DFT results

Formula	Symmetry	Theory	Result
Ni<sub>2</sub>ZnC	No. 225	r²SCAN	volume of the conventional unit cell 158.3 Å³; number of formula units Z 4
LaCo<sub>4</sub>Sb<sub>12</sub>	No. 204	r²SCAN	volume of the conventional unit cell 773.8 Å³; number of atoms in the cell 34
AgInAu	No. 46	PET-OMAD-S (machine-learned potential)	volume of the conventional unit cell 228.4 Å³; number of formula units Z 4
SrCa<sub>3</sub>O<sub>12</sub>	No. 5	r²SCAN	volume of the conventional unit cell 406.3 Å³; number of formula units Z 2
Ca<sub>2</sub>TeI<sub>2</sub>	No. 166	HSE06+D3	volume of the conventional unit cell (hexagonal axes, Z = 3) 524.9 Å³
NaLiSnF6	P312	PET-OMat-S (machine-learned potential)	volume of the conventional unit cell (Z = 1) 115.3 Å³
SrCd<sub>2</sub>P<sub>2</sub>	No. 164	MACE-MPA-0 (machine-learned potential)	volume of the conventional unit cell (Z = 1) 121.8 Å³
HfTe<sub>2</sub>	No. 164	PBE+D3(BJ)	volume of the conventional unit cell (Z = 1) 85.63 Å³
Li<sub>2</sub>MnSi<sub>4</sub>O<sub>10</sub>	No. 2	r²SCAN	volume of the conventional unit cell (Z = 2) 400.2 Å³
Ru<sub>3</sub>Cu	No. 47	r2SCAN+SOC	volume of the conventional unit cell 52.42 Å³; number of formula units Z 1; volume per atom 13.11 Å³
PbSi<sub>3</sub>C<sub>4</sub>	No. 156	GFN1-xTB (tight binding)	volume of the conventional unit cell (8 atoms) 100.9 Å³
1T-TaSe<sub>2</sub>	-	BEEF-vdW	volume of the conventional unit cell (3 atoms) 71.69 Å³
Ti<sub>2</sub>SiGeO<sub>8</sub>	No. 119	r²SCAN	volume of the conventional unit cell 242.8 Å³; number of atoms in the cell 24
BaPt2Sn2	I4/mmm	HSE06	volume of the conventional unit cell 254.0 Å³; number of formula units Z 2
Cd2Ga2S5	P-3m1	PET-OMAD-S+D3(BJ) (machine-learned potential)	volume of the conventional unit cell (9 atoms) 182.2 Å³
LaMoN3	C2/c	r²SCAN	volume of the conventional unit cell (Z = 8) 653.6 Å³
LaLuAl<sub>2</sub>O<sub>6</sub>	No. 155	PBEsol	volume of the conventional unit cell (hexagonal axes) 311.6 Å³; number of atoms in the cell 30
rutile-type ZrO<sub>2</sub>	No. 136	PBE	volume of the conventional unit cell (Z = 2) 78.51 Å³
GaAl6As5Sb2	R3m	GFN1-xTB (tight binding)	volume of the conventional unit cell (hexagonal axes, 42 atoms) 969.7 Å³
filled skutterudite CeOs<sub>4</sub>P<sub>12</sub>	-	r2SCAN+rVV10	volume of the conventional unit cell 526.3 Å³; number of formula units Z 2
Ni<sub>6</sub>Si<sub>2</sub>P	No. 189	r²SCAN	volume of the conventional unit cell 97.83 Å³; number of atoms in the cell 9
SrNiO<sub>2</sub>	No. 63	r²SCAN	volume of the conventional unit cell 221.3 Å³; number of formula units Z 4
CaEuFe<sub>4</sub>Si<sub>4</sub>	No. 65	PBEsol	volume of the conventional unit cell 299.2 Å³; number of atoms in the cell 20; volume per atom 14.96 Å³
Ag<sub>2</sub>CuAu<sub>2</sub>	No. 107	HSE06	volume of the conventional unit cell 165.0 Å³; number of atoms in the cell 10
CoCl<sub>2</sub>	No. 14	r2SCAN+rVV10	volume of the conventional unit cell (Z = 4) 218.6 Å³
YVNi2Sn2	R3m	PBEsol	volume of the conventional unit cell (hexagonal axes, Z = 3) 331.6 Å³
NiTi<sub>2</sub>NbN<sub>5</sub>	No. 12	HSE06	volume of the conventional unit cell 346.0 Å³; number of formula units Z 4
TaRu16Si15	Fm-3m	r²SCAN	volume of the conventional unit cell 1614 Å³; number of atoms in the cell 128; volume per atom 12.61 Å³
Ti<sub>7</sub>NbC<sub>4</sub>	No. 160	r²SCAN	volume of the conventional unit cell (hexagonal axes) 484.4 Å³; number of atoms in the cell 36
LaIn3Cl6	P21/c	r2SCAN+rVV10	volume of the conventional unit cell 627.6 Å³; number of formula units Z 2
In<sub>4</sub>P<sub>3</sub>Sb	No. 38	WC	volume of the conventional unit cell 438.5 Å³; number of formula units Z 2
half-Heusler VRuSb	F-43m	r²SCAN	volume of the conventional unit cell 216.8 Å³; number of formula units Z 4; volume per atom 18.07 Å³